AgNaTe (space group P4/nmm) | PBEsol | minimum optical phonon frequency ω<sub>min</sub> at the Γ point (imaginary modes negative) 31.16 cm^-1
In3BP4 (space group P-4m2) | GFN1-xTB (tight binding) | minimum optical phonon frequency ω<sub>min</sub> at the Γ point (imaginary modes negative) 34.47 cm^-1
Cu<sub>8</sub>Rh (space group I4/mmm) | PBEsol | minimum optical phonon frequency ω<sub>min</sub> at the Γ point (imaginary modes negative) 140.2 cm^-1
Ni5Al (space group Cmmm) | HSE06 (remark: doubtful) | minimum optical phonon frequency ω<sub>min</sub> at the Γ point (imaginary modes negative) -286.6 cm^-1
Ta<sub>2</sub>BiInO<sub>8</sub> (space group P-1), (001) in-plane biaxial strain of +1.6%, no out-of-plane cell relaxation | PBEsol | minimum optical phonon frequency ω<sub>min</sub> at the Γ point (imaginary modes negative) 46.68 cm^-1
Al<sub>2</sub>Ga<sub>3</sub>P<sub>3</sub>As<sub>2</sub> (space group R3m) | r2SCAN | minimum optical phonon frequency ω<sub>min</sub> at the Γ point (imaginary modes negative) 55.53 cm^-1 | isotropic average of the lattice thermal conductivity tensor at 300 K 34.80 W/m·K | lattice thermal conductivity perpendicular to the c axis at 300 K 41.34 W/m·K | phonon thermal conductivity along the c-axis at 300 K 21.73 W/m·K | Tr(κ<sub>L</sub>)/3 at 300 K with zero isotopic mass variance 35.51 W/m·K
AlHf<sub>5</sub>N<sub>4</sub> (space group I4/m), pressure: 6 GPa | PBEsol | minimum optical phonon frequency ω<sub>min</sub> at the Γ point (imaginary modes negative) 72.86 cm^-1
MoSiC<sub>2</sub> (space group Pmn2<sub>1</sub>) | MACE-MPA-0 (machine-learned potential) | minimum optical phonon frequency ω<sub>min</sub> at the Γ point (imaginary modes negative) 111.3 cm^-1
RhRuFeGe (space group F-43m) | HSE06 | minimum optical phonon frequency ω<sub>min</sub> at the Γ point (imaginary modes negative) 199.7 cm^-1
YZn2Ga2 (space group I4/mmm), at 1.5 GPa | HSE06 | minimum optical phonon frequency ω<sub>min</sub> at the Γ point (imaginary modes negative) 84.53 cm^-1
Zn<sub>2</sub>Cd<sub>2</sub>Be<sub>3</sub>Te<sub>7</sub> (space group R3m) | r2SCAN | minimum optical phonon frequency ω<sub>min</sub> at the Γ point (imaginary modes negative) 22.48 cm^-1 | isotropic average of the lattice thermal conductivity tensor at 300 K 7.009 W/m·K | lattice thermal conductivity perpendicular to the c axis at 300 K 8.209 W/m·K | phonon thermal conductivity along the c-axis at 300 K 4.608 W/m·K | Tr(κ<sub>L</sub>)/3 at 300 K with zero isotopic mass variance 7.365 W/m·K
ZnHgMg<sub>2</sub>S<sub>4</sub> (space group P3m1), pressure: 4 GPa | r²SCAN+D3(BJ) | minimum optical phonon frequency ω<sub>min</sub> at the Γ point (imaginary modes negative) 18.83 cm^-1 | relative permittivity ε<sub>r</sub> (electronic contribution, averaged over directions) 5.034 | direction-averaged n(0) 2.244
3R-tantalum disulphide, uniaxial strain ε = -3% along [0001] | optPBE-vdW | minimum optical phonon frequency ω<sub>min</sub> at the Γ point (imaginary modes negative) 220.6 cm^-1
K2BaPtO4 (space group I-4m2) | r2SCAN | minimum optical phonon frequency ω<sub>min</sub> at the Γ point (imaginary modes negative) 77.51 cm^-1
Ag<sub>3</sub>ScLa<sub>2</sub> (space group P4/mmm) | HSEsol | minimum optical phonon frequency ω<sub>min</sub> at the Γ point (imaginary modes negative) 55.36 cm^-1
MoWZrTa (space group P4mm) | PET-OMat-S (machine-learned potential) | minimum optical phonon frequency ω<sub>min</sub> at the Γ point (imaginary modes negative) 103.3 cm^-1
AlLa<sub>3</sub>S (space group Pm-3m), with the lattice vectors of La<sub>3</sub>ScS | PBEsol | minimum optical phonon frequency ω<sub>min</sub> at the Γ point (imaginary modes negative) -30.87 cm^-1
AlNaS<sub>2</sub> (space group P-3m1) | vdW-DF-C09 | minimum optical phonon frequency ω<sub>min</sub> at the Γ point (imaginary modes negative) 156.0 cm^-1
2H-MoTe2 (space group P63/mmc), +1.5% shear strain between [1-100] and [0001] | rVV10 | minimum optical phonon frequency ω<sub>min</sub> at the Γ point (imaginary modes negative) 21.79 cm^-1
Fe<sub>2</sub>Sr<sub>2</sub>OS<sub>2</sub>H<sub>2</sub> (space group I4/mmm) | HSE06 | minimum optical phonon frequency ω<sub>min</sub> at the Γ point (imaginary modes negative) 85.08 cm^-1
Fe7Pt (space group Im-3m), on the lattice of Fe7Ni | HSE06 | minimum optical phonon frequency ω<sub>min</sub> at the Γ point (imaginary modes negative) 107.8 cm^-1
BiCuMgK<sub>3</sub>O<sub>6</sub> (space group C2) | PET-OMat-S (machine-learned potential) | minimum optical phonon frequency ω<sub>min</sub> at the Γ point (imaginary modes negative) -91.03 cm^-1
AgAuCaBa (space group Amm2) | PET-OMAD-S (machine-learned potential) | minimum optical phonon frequency ω<sub>min</sub> at the Γ point (imaginary modes negative) 55.01 cm^-1
Cu<sub>6</sub>RuNi (space group P4/mmm) | PET-OMat-S (machine-learned potential) | minimum optical phonon frequency ω<sub>min</sub> at the Γ point (imaginary modes negative) 108.0 cm^-1